formula & symmetry & method & result \\
\hline
Cd$_{2}$S$_{3}$Zn & P-3m1 & LDA & unit-cell volume (Z = 1) 108.6 Å³; volume per atom 18.09 Å³ \\
rutile VO2 & P42/mnm & SOGGA & cell volume 57.55 Å³; number of atoms in the cell 6 \\
LuSc2N3 & P-3m1 & r²SCAN & unit cell volume 72.06 Å³; number of formula units Z 1; volume per atom 12.01 Å³ \\
F$_{2}$Fe$_{5}$Mn$_{2}$O & P2/m & r²SCAN & unit cell volume (20 atoms) 263.2 Å³ \\
AlAuZr & Pnma & r²SCAN & unit-cell volume (12 atoms) 221.8 Å³ \\
Ir$_{3}$Pb & Pm-3m & r²SCAN & cell volume V (Z = 1) 65.13 Å³; volume per atom 16.28 Å³ \\
Ag$_{3}$CsO$_{4}$ & P4/mmm & r²SCAN & volume of the conventional unit cell (8 atoms) 160.1 Å³; volume per atom 20.01 Å³ \\
AgInMo2O8 & I-4 & GGA-PBE & cell volume V 305.8 Å³; number of formula units Z 2 \\
BiS$_{6}$Sb$_{3}$Y$_{8}$ & P-6m2 & GGA-PBEsol & volume of the conventional unit cell (Z = 1) 479.3 Å³; volume per atom 26.63 Å³ \\
Fe$_{2}$Mn & P-3m1 & r²SCAN & unit cell volume (3 atoms) 33.58 Å³; volume per atom 11.19 Å³ \\
Cd$_{2}$Ti & P4/nmm & LDA & unit-cell volume (6 atoms) 109.6 Å³ \\
AuNi$_{2}$PdSn$_{8}$ & I4/mmm & HSE06 & unit cell volume 525.6 Å³; number of formula units Z 2 \\